[LDA] LiBiO2 (P4mm): volume of the unit cell = 52.23 Å³, number of atoms in the cell = 4, volume per atom = 13.06 Å³
[r²SCAN] rhombohedral Al4C3: volume of the unit cell (hexagonal axes) = 240.6 Å³, number of formula units Z = 3, volume per atom = 11.46 Å³
[PW91] ordered Zr0.5Ti0.5S2 (I-4m2): volume of the unit cell = 270.5 Å³, number of atoms in the cell = 12
[GGA-PBEsol] In3TlCu4Te8 (C2): volume of the unit cell (32 atoms) = 956.2 Å³
[PET-MAD-S 1.6+D3(BJ) (machine-learned potential)] CrO3 (Ama2): volume of the unit cell (16 atoms) = 222.1 Å³
[r²SCAN] ZnBaSi5 (Pnma): volume of the unit cell = 583.2 Å³, number of atoms in the cell = 28
[PET-OMAD-S+D3(BJ) (machine-learned potential)] Cd2Mg2STe3 (Cm): volume of the unit cell = 476.2 Å³, number of formula units Z = 2
[r²SCAN+rVV10] C26H37ClO6SSi (P1): volume of the unit cell (72 atoms) = 655.9 Å³, volume per atom = 9.110 Å³
[r²SCANh] Sr3V2O8 (R-3m): volume of the unit cell (hexagonal axes, 39 atoms) = 544.8 Å³
[r²SCAN] Ag2Tl2S3Te (P1): volume of the unit cell = 222.2 Å³, number of atoms in the cell = 8
[r²SCAN] Cd2Ag3 (Fdd2): volume of the unit cell (40 atoms) = 740.0 Å³, volume per atom = 18.50 Å³
[HSE06] PbZnAg2O4 (I-4): volume of the unit cell (16 atoms) = 253.0 Å³